{"compound": "KMn2O4", "space_group": "C2/m", "method": "DFT-PBE", "unit cell volume (14 atoms) [Å³]": 187.2}
{"compound": "GaMgCr₈", "space_group": "P1̄, no. 2", "method": "DFT-HSE06", "unit-cell volume (Z = 1) [Å³]": 119.3, "volume per atom [Å³]": 11.93}
{"compound": "HgZnSeTe", "space_group": "Pmm2, no. 25", "method": "Stillinger-Weber (force field)", "unit cell volume [Å³]": 112.0, "number of formula units Z": 1}
{"compound": "K2PtCl6-type rubidium hexachlorotitanate(IV)", "method": "DFT-PBE", "unit cell volume [Å³]": 1079, "number of atoms in the cell": 36}
{"compound": "rock salt caesium chloride", "method": "PET-OMAD-S (machine-learned potential)", "conventional cell volume [Å³]": 326.9, "number of atoms in the cell": 8, "volume per atom [Å³]": 40.87}
{"compound": "sodium trihydrogen selenite", "space_group": "P2₁/c, no. 14", "method": "SCAN", "conventional cell volume (Z = 2) [Å³]": 281.0, "volume per atom [Å³]": 11.71}
{"compound": "Li3AcBi2", "space_group": "P-3m1", "method": "DFT-r2SCAN", "volume of the unit cell (6 atoms) [Å³]": 156.2}
{"compound": "CsRbSn2Br6", "space_group": "P4/mmm", "method": "LAK", "volume of the unit cell (20 atoms) [Å³]": 816.2, "volume per atom [Å³]": 40.81}
{"compound": "AlB2-type ZrB2", "space_group": "P6/mmm", "method": "AM05", "cell volume [Å³]": 30.15, "number of atoms in the cell": 3}
{"compound": "Pd3FeAg2", "space_group": "P4/mmm", "method": "PET-OMat-S (machine-learned potential)", "unit cell volume (Z = 1) [Å³]": 93.90, "volume per atom [Å³]": 15.65}
{"compound": "Cu₃IrHgMg", "space_group": "R3m, no. 160", "method": "r2SCAN+rVV10", "unit cell volume (hexagonal axes) [Å³]": 262.8, "number of formula units Z": 3, "volume per atom [Å³]": 14.60}
{"compound": "Hf₂Ge", "space_group": "I4/mcm, no. 140", "method": "DFT-r2SCAN", "unit cell volume [Å³]": 230.3, "number of formula units Z": 4, "volume per atom [Å³]": 19.20}
{"compound": "SnP₂H₈Br₆", "space_group": "Fm3̄m, no. 225", "method": "r2SCAN+rVV10", "volume of the conventional unit cell (Z = 4) [Å³]": 1321, "volume per atom [Å³]": 19.42}
{"compound": "GePb₃C₃Sn", "space_group": "Cm, no. 8", "method": "DFT (LDA)", "unit-cell volume [Å³]": 306.2, "number of atoms in the cell": 16, "volume per atom [Å³]": 19.14}
{"compound": "Rb2KNaO2", "space_group": "Ibam", "method": "DFT-PBE", "unit cell volume (24 atoms) [Å³]": 519.4, "volume per atom [Å³]": 21.64}
{"compound": "Nb₃VN₄", "space_group": "R3̄m, no. 166", "method": "DFT-r2SCAN", "unit cell volume (hexagonal axes, 24 atoms) [Å³]": 245.5}
{"compound": "blue gold (In₂Au)", "method": "rMS-RPBEl", "unit-cell volume (12 atoms) [Å³]": 284.7}
{"compound": "In₄K₄As₃P", "space_group": "P1, no. 1", "method": "DFT-PBEsol", "unit cell volume [Å³]": 358.8, "number of formula units Z": 1}
{"compound": "NiAuMg₂", "space_group": "P4/mmm, no. 123", "method": "TPSS", "unit cell volume (Z = 1) [Å³]": 63.38, "volume per atom [Å³]": 15.84}
{"compound": "PoTeCl₂", "space_group": "C2/m, no. 12", "method": "r2SCAN+D3(BJ)", "volume of the unit cell (16 atoms) [Å³]": 472.3}
{"compound": "SnSi2Ge3", "space_group": "I-4m2", "method": "PET-OMAD-S (machine-learned potential)", "unit cell volume (Z = 2) [Å³]": 281.3, "volume per atom [Å³]": 23.45}
{"compound": "RhNiCr", "space_group": "Imm2, no. 44", "method": "DFT-r2SCAN", "cell volume V (6 atoms) [Å³]": 74.46}
{"compound": "RhRu₂", "space_group": "P6₃/mmc, no. 194", "method": "DFT-PBEsol", "conventional cell volume (Z = 2) [Å³]": 80.35}
{"compound": "barium aluminum niobate", "space_group": "Fm3̄m, no. 225", "method": "WC", "conventional cell volume (40 atoms) [Å³]": 504.6}